Computed values

At the r²SCAN, at 300 K with vibrations level, Co₃Mo₄Si₅ (Amm2, No. 38) shows a mean atomic volume at T = 300 K (r²SCAN, lattice vibrations included) of 12.28 Å³ per atom.